At the PBEsol+DMFT level, monoclinic titanium disilicide (TiSi2) [P2$_1$/m, monoclinic] shows a linear specific heat coefficient γ of 1.797 mJ/(mol K²). In the lab, TiSi2 (face-centred orthorhombic, Fddd) shows a Sommerfeld coefficient of 3.36 mJ/(mol K²) (single crystal, low-temperature heat capacity). According to PBEsol+DMFT, tetragonal HfPd$_2$In [P4/mmm, tetragonal] has a linear specific heat coefficient γ of 5.748 mJ/(mol K²). According to PBEsol+DMFT, monoclinic ZrTiZn$_{10}$ [C2/m, monoclinic] has a linear specific heat coefficient γ of 13.10 mJ/(mol K²). According to PBEsol+DMFT, tetragonal MnGaAl [P4$_2$/mmc, tetragonal] has a linear specific heat coefficient γ of 22.791 mJ/(mol K²). According to PBEsol+DMFT, V2S3 [R-3c] (at 6 GPa) has a linear specific heat coefficient γ of 4.820 mJ/(mol K²). According to PBEsol+DMFT, orthorhombic Ni$_2$Co$_3$Ru$_5$ [Amm2, orthorhombic] (Amm2 order with 30% unlike pairs) has a linear specific heat coefficient γ of 68.09 mJ/(mol K²). At the PBEsol+DMFT level, tetragonal Ba$_2$RhAuN [P4/mmm, tetragonal] shows a linear specific heat coefficient γ of 4.280 mJ/(mol K²). According to PBEsol+DMFT, Fe4IrAl5 [P4/mmm] (-0.8% biaxial strain in the (001) plane) has a linear specific heat coefficient γ of 44.47 mJ/(mol K²). At the PBEsol+DMFT level, the (100) surface of orthorhombic CuSbSe [Pmn2$_1$, orthorhombic] (9.6 Å film) shows a linear specific heat coefficient γ of 2.481 mJ/(mol K²). According to PBEsol+DMFT, cubic RhCoZnSn [F$\bar{4}$3m, cubic] has a linear specific heat coefficient γ of 11.708 mJ/(mol K²). At the PBEsol+DMFT level, tetragonal V$_5$MnFe$_4$ [P4/mmm, tetragonal] shows a linear specific heat coefficient γ of 94.85 mJ/(mol K²). At the PBEsol+DMFT level, tetragonal Ti$_5$Ga$_3$ [I4/mcm, tetragonal] shows a linear specific heat coefficient γ of 36.856 mJ/(mol K²). According to PBEsol+DMFT, RuScCs2O6 [No. 225] has a linear specific heat coefficient γ of 18.73 mJ/(mol K²). At the PBEsol+DMFT level, Ta5Ni [C2/m] shows a linear specific heat coefficient γ of 13.644 mJ/(mol K²). According to PBEsol+DMFT, Ba2CoLiN [P4/mmm] (on the lattice of Ba2CoAgN) has a linear specific heat coefficient γ of 11.620 mJ/(mol K²). According to PBEsol+DMFT, Nb2CrRu3 [R-3m] has a linear specific heat coefficient γ of 14.250 mJ/(mol K²).